Simulation summary

[Boltzmann equation in r2SCAN] Cd2ZnS3 (Cmc21): coherence fraction κC/(κP + κC) at 300 K from r2SCAN BTE calculations = 0.99 %, κL,max/κL,min at 300 K (r2SCAN, BTE) = 1.11, lattice contribution to the thermal conductivity along the least conducting axis at 300 K, calculated by solving the BTE with the r²SCAN functional = 8.14 W m⁻¹ K⁻¹, mean fractional phonon linewidth at T = 300 K from r²SCAN Boltzmann transport calculations = 0.95 %, isotropic average of the lattice thermal conductivity at 300 K at the r2SCAN level = 8.56 W m⁻¹ K⁻¹
[r²SCAN] Mn2Co3GaS8 (R-3m) (remark: not the ground state): total magnetic moment per atom = 0.7 μB per atom
[r2SCAN+rVV10] C11H23N3OS2 (P-1): distance to the convex hull = 150 meV per atom, cohesion energy = 4.21 eV atom⁻¹, mass per unit volume = 1.39 g/cm^3
[r²SCAN] SnNi2La2 (Cmmm, No. 65): density of states at the Fermi level with spin-orbit coupling = 0.75 per eV per atom
[PET-OMat-S (machine-learned potential)] CdHfSc4 (P4/mmm, No. 123): volume per atom = 23 A^3/atom
[r2SCAN+rVV10 with HSE06 band edges] P4/nmm BaHfN2(001) on F-43m InP(100): valence band offset (BaHfN2 relative to InP) = -0.888 eV, conduction band offset (BaHfN2 relative to InP) = -0.128 eV
[r2SCAN+rVV10] SrNa4Sb2 (R-3m, No. 166): hole effective mass in the ab plane = 1.8 m_0, hole effective mass along c = 0.25 m_0
[r2SCAN+rVV10] PtFr2Po2 (Immm, No. 71): volume per atom = 41 A^3/atom
[r²SCAN] Ba2BN2Cl (I4_132, No. 214): compression modulus = 50 GPa
[r2SCAN+rVV10] C8H5FO4 (P2_1/m, No. 11): 11 component of the elastic stiffness tensor in Voigt notation = 18.6 GPa, 12 component of the elastic stiffness tensor in Voigt notation = 1.6 GPa, 13 component of the elastic stiffness tensor in Voigt notation = 10.3 GPa, 22 component of the elastic stiffness tensor in Voigt notation = 46.7 GPa, 23 component of the elastic stiffness tensor in Voigt notation = 4.4 GPa, 33 component of the elastic stiffness tensor in Voigt notation = 21.0 GPa
[GGA-PBEsol] SnIn3AlO8 (Cm, No. 8): polycrystalline shear wave velocity = 2.818 km/s, elastic Debye temperature θD = 394.4 K
[r²SCAN] TiRhIrIn (F-43m): average Bader volume per Ti atom = 9.4 Å^3, average Bader volume per Rh atom = 17.9 Å^3, average Bader volume per Ir atom = 21.3 Å^3, average Bader volume per In atom = 14.2 Å^3
[HSE06 + SOC] Sn2SiS4 (P2_1/c, No. 14), holes: Seebeck coefficient at 600 K and a carrier concentration of 1e+18 cm⁻³ = 692 uV/K, Seebeck coefficient at 600 K and a carrier concentration of 1e+19 cm⁻³ = 494 uV/K, Seebeck coefficient at 600 K and a carrier concentration of 1e+20 cm⁻³ = 300 uV/K, Seebeck coefficient at 600 K and a carrier concentration of 1e+21 cm⁻³ = 114 uV/K
[r²SCAN] ordered Hg0.25Zn0.75S (P-43m, No. 215): minimum optical phonon frequency ω_min at the Γ point (imaginary modes negative) = 48.47 cm⁻¹, mean electronic dielectric constant ε∞ = 6.127, isotropically averaged refractive index n(λ → ∞) = 2.475, extraordinary minus ordinary refractive index = 0.000
[r²SCAN] Pd3Sr3Si (C2/m, No. 12): 4d-projected local density of states at the Fermi level per eV per strontium atom = 0.35, 4d-projected local density of states at the Fermi level per eV per palladium atom = 0.15, 3p-projected local density of states at the Fermi level per eV per silicon atom = 0.57
[r2SCAN+rVV10 with HSE06 band edges] monoclinic Zn3Mo2O9(001)/monoclinic aluminum niobate (20-1): valence band offset (Zn3Mo2O9 relative to AlNbO4) = -0.649 eV, conduction band offset (Zn3Mo2O9 relative to AlNbO4) = -1.36 eV